Compound & Symmetry & Case & Functional & Computed energy gap [eV] \\
\hline
SrAs2Se3S & P1 & - & evGW0@r²SCAN & 2.24 \\
CmIr$_{2}$P$_{2}$ & P4/nmm & - & DFT-r2SCAN & 0.00 \\
CaPtO$_{3}$ & P6$_{3}$mc & - & DFT-HSE06 & 3.74 \\
Zn(H$_{2}$SO$_{4}$)$_{2}$(HSO$_{4}$)$_{2}$ & P2$_{1}$/c & - & DFT-HSE06 & 7.75 \\
TaPt$_{2}$ (001) surface & Pnma & 17.0 Å thin film & DFT-HSE06 & 0.00 \\
Gd$_{6}$Al$_{9}$SiO$_{23}$N & C2 & - & DFT-HSE06 & 4.17 \\
ScP$_{2}$O$_{7}$ & P2$_{1}$ & - & DFT-HSE06 & 0.36 \\
Pb$_{3}$CdNb$_{2}$O$_{9}$ & Cm & - & G0W0 with spin-orbit coupling & 4.11 \\
MgSc$_{5}$Ni$_{4}$ & P4/mmm & - & DFT-HSE06 & 0.00 \\
B6As5Sb & Pm & -2% biaxial strain in the (100) plane & sX-LDA & 0.96 \\
CaMnRuGe$_{2}$ & I$\bar{4}$m2 & collinear up-up-down state & TM & 0.00 \\
B4CO4 & I-4 & (110) surface, 12.1 Å film & HISS & 6.59 \\